Simulation summary

CaV3(P2O7)2 [P21/c] by r2SCAN+U => mean electron mass 0.56 m_e
VMnTlCl$_{6}$ [C2] by r2SCAN+U+rVV10 => mean electron mass 3.60 m_e
AgTa(AsO4)2 [P-3m1] by r2SCAN => mean electron mass 0.80 m_e
ordered Ba$_{2}$Si$_{0.75}$Ge$_{0.25}$O$_{4}$ [Pm] by r2SCAN => mean electron mass 0.55 m_e
Sr2ScO3I [P4/nmm] by r2SCAN+rVV10 => mean electron mass 0.65 m_e
C$_{6}$H$_{4}$Cl$_{2}$N$_{2}$O [C2/c] by r2SCAN+rVV10 => mean electron mass 7.40 m_e
Pu$_{2}$O$_{2}$CN$_{2}$ [P-3m1] by r2SCAN => mean electron mass 12.00 m_e
ThNI [P4/nmm] by r2SCAN+rVV10 => mean electron mass 0.80 m_e